Task: estimate the r2SCAN+rVV10 result for CsInSnBr4 (I4mm).
Answer: Cs 5p PDOS per atom integrated over occupied states 6.0, VBM-referenced center of mass of the occupied Cs 5p partial DOS -8.86 eV, In 5s PDOS per atom integrated over occupied states 2.0, VBM-referenced center of mass of the occupied In 5s partial DOS -3.84 eV, In 5p PDOS per atom integrated over occupied states 0.7 and Sn 5s PDOS per atom integrated over occupied states 1.9

Q: What does GFN1-xTB (tight binding) give for Be4Te3Se (Amm2, #38) (+2% equibiaxial strain in (010)) (remark: without LO-TO splitting)?
A: The highest-frequency Γ mode without LO–TO splitting is 681 1/cm.

Task: estimate the r2SCAN meta-GGA result for LaAl6 (P4/nbm).
Answer: La 5d PDOS per atom integrated over occupied states 2.5, centre of gravity of the occupied La 5d states with respect to the Fermi energy -2.25 eV, La 4f PDOS per atom integrated over occupied states 0.1, centre of gravity of the occupied La 4f states with respect to the Fermi energy -1.71 eV, Al 3p PDOS per atom integrated over occupied states 2.0 and centre of gravity of the occupied Al 3p states with respect to the Fermi energy -3.28 eV

Q: What does r2SCAN shifted to the HSE06 gap give for RbK2PdF5 (P4/mbm, #127)?
A: The static refractive index n(0) is 1.52, the electronic part of the relative permittivity (εel) is 2.30, the index of refraction at 589 nm is 1.53, the long-wavelength refractive-index anisotropy is 0.024, the double refraction for 589 nm light is 0.026 and the Vd is 60.